| Compound | Symmetry | Theory | net spin moment [μ_B/atom] |
|---|---|---|---|
| AlMnSc | Imma | r2SCAN | 0.00 |
| AgPt₂Ni | R3̄m | r2SCAN | 0.35 |
| PtPdBr₆ | P3̄1m | r2SCAN+rVV10 | 0.00 |
| TaSi₂N₄ | P6₃/mmc | r2SCAN | 0.00 |